Calculated properties

## Cr2MoO5(OH) (space group Pmn21)
r²SCAN+U results
total spin moment: 7.0 μB/formula unit

## Cs2NaTiCl6 (space group Fm-3m)
optB88-vdW results
total spin moment: 1.0 μB/formula unit

## Ir$_5$ScCsSi$_2$ (space group P4/mmm)
DFT-r2SCAN results
total spin moment: 0.00 μB/formula unit

## Ti$_2$AsTe$_2$ (space group P$\bar{3}$m1)
r²SCAN+rVV10 results
total spin moment: 0.00 μB/formula unit

## Be$_3$Pd$_2$Sc (space group P6/mmm)
DFT-r2SCAN results
remark: the magnetic order is undecided
total spin moment: 0.38 μB/formula unit

## Nd3Ga5SiO14 (space group P3)
DFT-r2SCAN results
remark: 4f moments left out
total spin moment: 0.00 μB/formula unit

## ZrAsF (space group Pc)
r²SCAN+rVV10 results
total spin moment: 0.00 μB/formula unit

## Al$_2$Pt$_2$Mg (space group P$\bar{3}$m1)
DFT-r2SCAN results
total spin moment: 0.00 μB/formula unit